DFT results

r2SCAN predicts that K4AgF5 [I4/m] has a volume of the unit cell of 357.2 Å³ and a number of formula units Z of 2.
r2SCAN gives Li₂MnSnS₄ [Pc] a volume of the unit cell (16 atoms) of 352.8 Å³.
vdW-DF3-opt2 predicts that Zr₂CoNiBi₂ [P4̄m2] has a volume of the unit cell (6 atoms) of 118.9 Å³.
PET-MAD-S 1.6 (machine-learned potential) predicts that Sn₆CuAg₅ [R3̄] has a volume of the unit cell (hexagonal axes, Z = 3) of 810.3 Å³ and a volume per atom of 22.51 Å³.
r2SCAN predicts that LaCuAsP [Imm2] has a volume of the unit cell (Z = 2) of 163.4 Å³.
r2SCAN gives cubic perovskite CdTiO₃ a volume of the unit cell (5 atoms) of 57.11 Å³.
PBEsol predicts that YBiO₂Te [P2₁/m] has a volume of the unit cell of 207.9 Å³ and a number of formula units Z of 2.
PET-OMat-S (machine-learned potential) predicts that Li₄SrSb₂ [R3̄m] has a volume of the unit cell (hexagonal axes, Z = 3) of 490.5 Å³.
PBE+U gives K2Fe2Nb4O13 [C2/m] a volume of the unit cell of 619.5 Å³ and a number of atoms in the cell of 42.
PBE gives KTiHf₂O₆ [Fm3̄m] a volume of the unit cell (40 atoms) of 555.0 Å³ and a volume per atom of 13.87 Å³.
r²SCAN+U gives Ba₂YMn₃O₈ [P4/mmm] a volume of the unit cell (14 atoms) of 178.6 Å³.
r²SCAN0 predicts that MgLa₂HfO₆ [R3̄] has a volume of the unit cell (hexagonal axes, Z = 3) of 384.1 Å³.
PBEsol gives Y₄AsP₂Se [P2/m] a volume of the unit cell of 181.5 Å³ and a number of atoms in the cell of 8.
SevenNet-0 (machine-learned potential) gives ZnPbAl [P4mm] a volume of the unit cell (3 atoms) of 68.85 Å³ and a volume per atom of 22.95 Å³.
PET-OMAD-S (machine-learned potential) predicts that CaWO₄ [P2/c] has a volume of the unit cell of 152.2 Å³, a number of formula units Z of 2 and a volume per atom of 12.69 Å³.
r2SCAN predicts that Y₃InO [I4/mmm] has a volume of the unit cell of 467.0 Å³ and a number of formula units Z of 4.
r2SCAN predicts that LaMg₂Ag₃ [P4/mmm] has a volume of the unit cell of 124.8 Å³, a number of formula units Z of 1 and a volume per atom of 20.80 Å³.
HSE06+D3 gives rhombohedral MoS₂ a volume of the unit cell (hexagonal axes) of 158.7 Å³ and a number of atoms in the cell of 9.
r2SCAN predicts that tetragonal Mo₂B has a volume of the unit cell of 146.2 Å³ and a number of atoms in the cell of 12.
r2SCAN gives La₂Zn₂In [Cmmm] a volume of the unit cell (10 atoms) of 258.9 Å³ and a volume per atom of 25.89 Å³.
r2SCAN gives Ta₁₂Re₄CuS₄ [P4̄2m] a volume of the unit cell (Z = 1) of 350.7 Å³ and a volume per atom of 16.70 Å³.
HSE06 gives BaLuPd₂Ga₂ [P3̄m1] a volume of the unit cell (6 atoms) of 139.4 Å³.
PET-OMat-S+D3(BJ) (machine-learned potential) gives Be₂SnSiP₄ [I4̄] a volume of the unit cell of 283.8 Å³ and a number of atoms in the cell of 16.
MACE-MPA-0 (machine-learned potential) predicts that Cd₂Sn₅S₇ [R3m] has a volume of the unit cell (hexagonal axes) of 1357 Å³ and a number of formula units Z of 3.
MS2 gives Hf₂InGa [P4/mmm] a volume of the unit cell of 76.75 Å³ and a number of atoms in the cell of 4.
PBE predicts that LuFe₁₀P₂ [P4/nmm] has a volume of the unit cell of 314.3 Å³, a number of atoms in the cell of 26 and a volume per atom of 12.09 Å³.
PET-OMat-S+D3(BJ) (machine-learned potential) gives AsSI [Pnma] a volume of the unit cell of 319.9 Å³ and a number of formula units Z of 4.
PBEsol predicts that Ni₂TeO [P4/mmm] (remark: not the ground state) has a volume of the unit cell (4 atoms) of 57.11 Å³.
SevenNet-0 (machine-learned potential) gives SrPbO₃ [Imma] a volume of the unit cell (20 atoms) of 309.8 Å³.
r2SCAN gives La₄Cu₃MoO₁₂ [R3m] a volume of the unit cell (hexagonal axes, 60 atoms) of 904.2 Å³.
r2SCAN gives YNi₄B [Imma] a volume of the unit cell (24 atoms) of 289.7 Å³.
EAM (force field) gives FeCo₄ [P3̄m1] a volume of the unit cell (Z = 2) of 111.7 Å³ and a volume per atom of 11.17 Å³.